Calculated properties

HSE06 with spin-orbit coupling run on AgOCN (#11) finished: spin splitting at the conduction edge in HSE06 = 0.000 meV, band gap with spin-orbit coupling in HSE06 = 4.42 eV, spin splitting at the valence edge in HSE06 = 0.000 meV, linear coefficient of the valence edge's spin splitting in HSE06 = 0.00 eV Å, linear coefficient of the conduction edge's spin splitting in HSE06 = 0.00 eV Å, excess of the least direct gap over the band gap with spin-orbit coupling in HSE06 = 0.24 eV